crystal  space group  case  theory  remark  result  experimental value
tetragonal AlGaZnSe4  I-4, No. 82  p-type transport  HSE06+SOC  -  (PF/τ)_max (300 K) 11 ×10¹⁰ W/(m K² s); (PF/τ)_max (600 K) 35 ×10¹⁰ W/(m K² s); (PF/τ)_max (900 K) 54 ×10¹⁰ W/(m K² s)  -
rock-salt rubidium iodide  -  on the r2SCAN+rVV10 structure  DD-r2SCANH with spin-orbit coupling  -  theoretical bandgap 6.24 eV  band gap 6.1 eV (rocksalt)
BaSrZnAs2  Cmc21  -  hybrid DFT (HSE06)  -  theoretical smallest direct band-gap energy Eg,dir 1.14 eV; theoretical band gap with SOC 1.10 eV  -
orthorhombic lead bromide  Pnma, No. 62  on the lattice of PbCl2  hybrid DFT (HSE06)  -  theoretical smallest valence-to-conduction band gap at the same k-point 4.051 eV  -
rhombohedral SnCaNa2Br6  R3, No. 146  -  vdW-DF  -  atomic volume 34.2 Å^3/atom  -
In5As3S3  Pmm2  holes  HSE06+SOC  -  Seebeck coefficient at 600 K and a carrier concentration of 1e+18 cm⁻³ 499 uV/K; Seebeck coefficient at 600 K and a carrier concentration of 1e+19 cm⁻³ 302 uV/K; Seebeck coefficient at 600 K and a carrier concentration of 1e+20 cm⁻³ 114 uV/K; Seebeck coefficient at 600 K and a carrier concentration of 1e+21 cm⁻³ 33 uV/K  -
tetragonal Al5Ni2RhRu2  P4mm, No. 99  point defect Va_Ru (q = 0) (8-fold site), 40-atom cell  rev-vdW-DF2  -  density of states within about 0.4 eV of the Fermi energy 0.406 states/eV per atom  -
orthorhombic ordered GeSe0.5S0.5  Pmc21, No. 26  point defect As_Ge, site 2b at 0.5 0.36 0.25, in the growth that favours it most  r2SCAN+rVV10 with HSE06 band edges  further charges may be stable  defect formation enthalpy with the Fermi energy at midgap 1.04 eV  -